Calculated properties

Within GGA-PBEsol, ordered Cd0.5Zn0.5Te (I-42d, tetragonal) is found to have a unit cell volume (16 atoms) of 494.3 Å³ and a volume per atom of 30.89 Å³. Within HISS, AgAu2Cu5 (Cmmm, orthorhombic) is found to have a unit cell volume of 225.9 Å³ and a number of atoms in the cell of 16. Zr2PdIn (P4/mmm, tetragonal) was studied in SevenNet-l3i5 (machine-learned potential), where its unit cell volume (Z = 1) equals 83.68 Å³ and its volume per atom equals 20.92 Å³. Within r²SCAN, TlAsSe2 (P21/c, monoclinic) is found to have a unit cell volume of 1859 Å³, a number of formula units Z of 16 and a volume per atom of 29.04 Å³. chalcopyrite CuAlSe2 was studied in rVV10, where its unit cell volume equals 362.6 Å³ and its number of formula units Z equals 4. Within r2SCAN+U+rVV10, Tb2MnSbO7 (Imma, orthorhombic) is found to have a unit cell volume of 534.6 Å³, a number of formula units Z of 4 and a volume per atom of 12.15 Å³. K2LaAlTe4 (C2/m, monoclinic) was studied in GGA-PBEsol, where its unit cell volume equals 542.7 Å³ and its number of atoms in the cell equals 16. VRu3C (Pm-3m, cubic) was studied in r²SCAN, where its unit cell volume (Z = 1) equals 63.20 Å³ and its volume per atom equals 12.64 Å³. Zr3RuPt2 (P4/mmm, tetragonal) was studied in r²SCAN, where its unit cell volume (6 atoms) equals 109.4 Å³ and its volume per atom equals 18.24 Å³. FeAuF6 (R-3, rhombohedral) was studied in r2SCAN+rVV10, where its unit cell volume (hexagonal axes, 24 atoms) equals 308.3 Å³. Within PET-OMat-S (machine-learned potential), β-CoAl is found to have a unit cell volume (2 atoms) of 23.18 Å³ and a volume per atom of 11.59 Å³. Within GGA-PBE, KFe2As2 (I4/mmm, tetragonal) (remark: doubtful) is found to have a unit cell volume (Z = 2) of 199.5 Å³. Within PET-OMAD-S (machine-learned potential), B4AlAs5 (Imm2, orthorhombic) is found to have a unit cell volume (20 atoms) of 304.2 Å³. Au2CuSn3 (Cmc21, orthorhombic) was studied in GGA-PBE, where its unit cell volume (Z = 4) equals 536.1 Å³. TiRhCoAl (Pmmm, orthorhombic) was studied in PET-OMat-S (machine-learned potential), where its unit cell volume (Z = 1) equals 53.91 Å³. Within r²SCAN, CdHgS2 (P3m1, trigonal) is found to have a unit cell volume of 205.8 Å³ and a number of formula units Z of 2.